According to r²SCAN+rVV10 with HSE06 band edges, Al at the Si position (Al(Si)) in Si2SeS3 (Cm) (remark: further charges may be stable) has an unpaired electron number in the q = 0 state of 1 and an unpaired electron number in the q = -1 state of 0.00.
According to r²SCAN with HSE06 band edges, an O monovacancy (V(O)) in Ca2Pt3O8 (R-3m) (crystallographic site 6c, frac. coords. [0, 0, 0.1]) (remark: further charges may be stable) has an unpaired electron number in the q = 0 state of 0.00 and an unpaired electron number in the q = -2 state of 2.
At the r²SCAN with HSE06 band edges level, a N monovacancy (V(N)) in La5O2NS4 (C2/m) (remark: further charges may be stable) shows an unpaired electron number in the q = +3 state of 0.00 and an unpaired electron number in the q = +2 state of 1.
At the r²SCAN+rVV10 with HSE06 band edges level, N at the Se position (N(Se)) in AgAlTeSe (I212121) shows an unpaired electron number in the q = 0 state of 1 and an unpaired electron number in the q = -1 state of 0.00.
According to r²SCAN with HSE06 band edges, a H interstitial (H(i)) in Cu2GaAlSe2S2 (C2) has an unpaired electron number in the q = +1 state of 0.00, an unpaired electron number in the q = 0 state of 1 and an unpaired electron number in the q = -1 state of 0.00.
According to r²SCAN with HSE06 band edges, Ta on Mo's site in WMoO6 (Amm2) has an unpaired electron number in the q = +2 state of 1, an unpaired electron number in the q = +1 state of 0.00 and an unpaired electron number in the q = -1 state of 0.00.
At the r²SCAN with HSE06 band edges level, Pt at the Si position (Pt(Si)) in alpha-quartz SiO2 (P3221) shows an unpaired electron number in the q = +2 state of 0.00, an unpaired electron number in the q = +1 state of 1, an unpaired electron number in the q = 0 state of 2, an unpaired electron number in the q = -1 state of 1, an unpaired electron number in the q = -2 state of 0.00 and an unpaired electron number in the q = -3 state of 1.
At the r²SCAN with HSE06 band edges level, Ni at the Mg position (Ni(Mg)) in Mg3HgO4 (Cmmm) (Wyckoff position 2a (0, 0, 0)) shows an unpaired electron number in the q = +2 state of 0.00, an unpaired electron number in the q = +1 state of 1 and an unpaired electron number in the q = 0 state of 2.
At the r²SCAN with HSE06 band edges level, B at the Si position (B(Si)) in Ca3Al2Si3O12 (Ia-3d) (remark: further charges may be stable) shows an unpaired electron number in the q = 0 state of 1 and an unpaired electron number in the q = -1 state of 0.00.
At the r²SCAN with HSE06 band edges level, La on Sr's site in Sr6Al7O16F (I-42d) (site 8c at 0 0 0.3) (remark: further charges may be stable) shows an unpaired electron number in the q = +1 state of 0.00 and an unpaired electron number in the q = 0 state of 1.
According to r²SCAN with HSE06 band edges, Mg on Li's site in Li3Zn2SbO6 (C2/m) (site 4g at 0 0.33 0) (remark: further charges may be stable) has an unpaired electron number in the q = +1 state of 0.00 and an unpaired electron number in the q = 0 state of 1.
According to r²SCAN with HSE06 band edges, a N-on-Al antisite (N(Al)) in GaAl3N4 (Cm) (Wyckoff position 2a (0.5, 0, 0.5)) (remark: further charges may be stable) has an unpaired electron number in the q = +2 state of 0.00, an unpaired electron number in the q = +1 state of 1, an unpaired electron number in the q = 0 state of 0.00, an unpaired electron number in the q = -1 state of 1, an unpaired electron number in the q = -2 state of 0.00 and an unpaired electron number in the q = -3 state of 1.